MgNb2V2O8 (space group No. 5) was studied in r2SCAN+U, where its largest spin moment within a sphere equals 2.12 μB.
Sc2CoPt (space group Fm-3m) was studied in DFT (r2SCAN), where its mean Bader charge (Sc) equals 1.58 e, its mean Bader charge (Co) equals -0.86 e and its mean Bader charge (Pt) equals -2.31 e.
Within DFT (r2SCAN), Ni3AuZn2 (space group No. 123) is found to have a states at the Fermi level per eV per atom of its element (Ni 3d) of 0.50, a states at the Fermi level per eV per atom of its element (Au 5d) of 0.12 and a states at the Fermi level per eV per atom of its element (Zn 3d) of 0.010.
As measured, Ni (Fm-3m) has a saturation moment per atom of 0.6 μB (bulk value). Within LDA (VWN), hcp nickel (space group No. 194) is found to have a net magnetic moment of 0.59 μB/atom.
Within r2SCAN+U, paired Mg-on-V and V-on-Mg antisites in Mg2VO3 (space group No. 71) (charge: 0) is found to have an energy to exchange two nearby atoms of 0.12 eV.
Within rVV10, Sb4O4SeS (space group No. 6) is found to have a volume of 22.0 Å³/atom.
Within DFT (r2SCAN), cesium nitrite (space group No. 152) is found to have an electronic permittivity of 2.43, an ionic permittivity of 3.92, a refractive index of 1.56, a birefringence of 0.069, a reflectance below the gap of 0.048 and an electronic polarisability of 6.19 Å³ per formula unit.
Ta3Sn (space group No. 223) was studied in DFT (r2SCAN), where its superconducting gap equals 4.1 meV, its gap spread equals 20 %, its London penetration depth equals 88 nm, its coherence length equals 4.3 nm, its Sommerfeld coefficient with phonon enhancement equals 48 mJ/(K² mol of formula units) and its states of both spins at Fermi level equals 1.66 per eV per atom.
Within DFT (r2SCAN), TiNiZn2 (space group No. 139) is found to have a density of 7.35 g/cm³.
Within DFT (r2SCAN), TiPt5Ga (space group P4/mmm) is found to have a reflectance (450 nm) of 68 %, a reflectance (550 nm) of 64 %, a reflectance (633 nm) of 59 % and a reflectance (650 nm) of 60 %.
Within DFT (PBEsol), Pd4Al3 (space group No. 71) is found to have a volume of 14.4 Å³/atom.
Within DFT (r2SCAN), AuAl5S8 (space group No. 216) (for T = 300 K) is found to have a median free path (heat carriers) of 6.8 nm, a median speed (heat carriers) of 2.6 km/s and a median lifetime (heat carriers) of 2.1 ps.